Simulation summary

r²SCAN with HSE06 band edges predicts that Zn vacancy in Ca3Zn3Te2O12 in Ia-3d has a photoluminescence linewidth at 300 K for recombination of a conduction-band electron with the defect in charge state -1 of 0.69 eV. r²SCAN with HSE06 band edges gives a Si interstitial (Si_i) in monoclinic KSi2P3 in C2/c a spectral width of the emission at T = 300 K (h⁺ capture, initial q = +1) of 0.33 eV. r2SCAN predicts that Sr2Rh3PtSn4 in P-4m2 has a σ_abs/V for a small spherical nanoparticle in water at λ = 400–700 nm of 31 μm²/μm³ and a σ_abs/V for a small spherical nanoparticle in water at λ = 700–1350 nm of 5.9 μm²/μm³. r²SCAN+rVV10 with HSE06 band edges predicts that the SiO2 (110) [I-42d]/B4C (010) [Cm] heterojunction has a valence band offset of SiO2 with respect to B4C of -3.35 eV and a conduction band offset of SiO2 with respect to B4C of 0.69 eV.